Calculated properties

crystal	space group	functional	result
FeP$_{2}$TeO$_{8}$	P$\bar{1}$, No. 2	r2SCAN+U	electric field gradient V$_{zz}$ at Fe 12.8 ×10²¹ V/m²; Fe-site field-gradient asymmetry parameter 0.40; electric field gradient V$_{zz}$ at Te -41.5 ×10²¹ V/m²; Te-site field-gradient asymmetry parameter 0.12
Ba$_{5}$Sb$_{3}$	P6$_{3}$/mcm, No. 193	r2SCAN+rVV10	electric field gradient V$_{zz}$ at Sb 7.00 ×10²¹ V/m²; Sb-site field-gradient asymmetry parameter 0.39; magnitude of e²qQ/h at the Sb site 91.9 MHz; highest NQR transition frequency for Sb 26.8 MHz
Ag3InZrTe4	P-43m	r2SCAN+rVV10	electric field gradient V$_{zz}$ at Ag -2.73 ×10²¹ V/m²; Ag-site field-gradient asymmetry parameter 0.00; electric field gradient V$_{zz}$ at In 0.00 ×10²¹ V/m²; electric field gradient V$_{zz}$ at Zr 0.00 ×10²¹ V/m²; electric field gradient V$_{zz}$ at Te -7.67 ×10²¹ V/m²; Te-site field-gradient asymmetry parameter 0.00
La2FeRu3	R-3m	r²SCAN	electric field gradient V$_{zz}$ at Ru -8.48 ×10²¹ V/m²; Ru-site field-gradient asymmetry parameter 0.22; magnitude of e²qQ/h at the Ru site 94.3 MHz; highest NQR transition frequency for Ru 28.0 MHz
ScSbO3	C2/c	r²SCAN	electric field gradient V$_{zz}$ at Sb -37.1 ×10²¹ V/m²; Sb-site field-gradient asymmetry parameter 0.36; magnitude of e²qQ/h at the Sb site 487 MHz; highest NQR transition frequency for Sb 143 MHz
Ni$_{2}$RhCu	I4/mmm, No. 139	r²SCAN	electric field gradient V$_{zz}$ at Cu 1.36 ×10²¹ V/m²; Cu-site field-gradient asymmetry parameter 0.00; magnitude of e²qQ/h at the Cu site 7.26 MHz; highest NQR transition frequency for Cu 3.63 MHz
NaC$_{3}$O$_{3}$N$_{3}$H$_{3}$Cl	P6$_{3}$/mmc, No. 194	r²SCAN	electric field gradient V$_{zz}$ at Cl -3.41 ×10²¹ V/m²; Cl-site field-gradient asymmetry parameter 0.00; magnitude of e²qQ/h at the Cl site 6.73 MHz; highest NQR transition frequency for Cl 3.37 MHz
Hf$_{4}$NiZn$_{3}$	P4/mmm, No. 123	r²SCAN	electric field gradient V$_{zz}$ at Ni -1.64 ×10²¹ V/m²; Ni-site field-gradient asymmetry parameter 0.00; magnitude of e²qQ/h at the Ni site 6.42 MHz; highest NQR transition frequency for Ni 3.21 MHz
Sc$_{3}$Ga$_{2}$Al	Cmmm, No. 65	r²SCAN	electric field gradient V$_{zz}$ at Ga -0.50 ×10²¹ V/m²; Ga-site field-gradient asymmetry parameter 0.36; magnitude of e²qQ/h at the Ga site 2.06 MHz; highest NQR transition frequency for Ga 1.05 MHz; electric field gradient V$_{zz}$ at Al 0.23 ×10²¹ V/m²; Al-site field-gradient asymmetry parameter 0.40
RbLaBeSe$_{3}$	Cmcm, No. 63	r2SCAN+rVV10	electric field gradient V$_{zz}$ at Rb -1.39 ×10²¹ V/m²; Rb-site field-gradient asymmetry parameter 0.88; magnitude of e²qQ/h at the Rb site 4.49 MHz; highest NQR transition frequency for Rb 2.52 MHz; electric field gradient V$_{zz}$ at La 8.37 ×10²¹ V/m²; La-site field-gradient asymmetry parameter 0.49
ScHfTa2C4	P2/m	r²SCAN	electric field gradient V$_{zz}$ at Sc 0.44 ×10²¹ V/m²; Sc-site field-gradient asymmetry parameter 0.28; magnitude of e²qQ/h at the Sc site 2.32 MHz; highest NQR transition frequency for Sc 0.493 MHz; electric field gradient V$_{zz}$ at Hf 2.66 ×10²¹ V/m²; Hf-site field-gradient asymmetry parameter 0.18
Tl$_{2}$AuAsSe$_{4}$	C2, No. 5	r2SCAN+rVV10	electric field gradient V$_{zz}$ at As -4.25 ×10²¹ V/m²; As-site field-gradient asymmetry parameter 0.37; magnitude of e²qQ/h at the As site 31.9 MHz; highest NQR transition frequency for As 16.3 MHz
Tl$_{2}$TiBrCl$_{5}$	I4mm, No. 107	r2SCAN+rVV10	electric field gradient V$_{zz}$ at Tl -4.07 ×10²¹ V/m²; Tl-site field-gradient asymmetry parameter 0.06; electric field gradient V$_{zz}$ at Ti 1.49 ×10²¹ V/m²; Ti-site field-gradient asymmetry parameter 0.00; magnitude of e²qQ/h at the Ti site 8.92 MHz; highest NQR transition frequency for Ti 1.91 MHz
Ti$_{4}$ZnInC$_{2}$	P$\bar{6}$m2, No. 187	r²SCAN	electric field gradient V$_{zz}$ at Zn -11.2 ×10²¹ V/m²; Zn-site field-gradient asymmetry parameter 0.00; magnitude of e²qQ/h at the Zn site 33.1 MHz; highest NQR transition frequency for Zn 9.92 MHz; electric field gradient V$_{zz}$ at In -23.2 ×10²¹ V/m²; In-site field-gradient asymmetry parameter 0.00
RbReO$_{2}$F$_{4}$	P$\bar{4}$2$_{1}$m, No. 113	r2SCAN+rVV10	electric field gradient V$_{zz}$ at Rb -1.54 ×10²¹ V/m²; Rb-site field-gradient asymmetry parameter 0.47; magnitude of e²qQ/h at the Rb site 4.98 MHz; highest NQR transition frequency for Rb 2.58 MHz; electric field gradient V$_{zz}$ at Re 24.3 ×10²¹ V/m²; Re-site field-gradient asymmetry parameter 0.87
Ca$_{2}$Ni$_{4}$AsP$_{3}$	P$\bar{4}$m2, No. 115	r²SCAN	electric field gradient V$_{zz}$ at Ca 0.75 ×10²¹ V/m²; Ca-site field-gradient asymmetry parameter 0.06; magnitude of e²qQ/h at the Ca site 0.740 MHz; highest NQR transition frequency for Ca 0.158 MHz; electric field gradient V$_{zz}$ at As -15.6 ×10²¹ V/m²; As-site field-gradient asymmetry parameter 0.00